* K5(CN2)3 [Im-3m]: DFT (r2SCAN) log-log slope of magnetic moment versus volume 0.07, bulk modulus 34.5 GPa
* tetragonal LaMnIn5 [P4/mmm]: DFT (r2SCAN) log-log slope of magnetic moment versus volume 0.60, bulk modulus 54.2 GPa
* monoclinic Ba2Fe2Ge2N [C2/m]: DFT (r2SCAN) log-log slope of magnetic moment versus volume 0.57, bulk modulus 47.3 GPa
* Ti6Ni7Zn16 [Fm-3m]: DFT (r2SCAN) log-log slope of magnetic moment versus volume 1.33, bulk modulus 136 GPa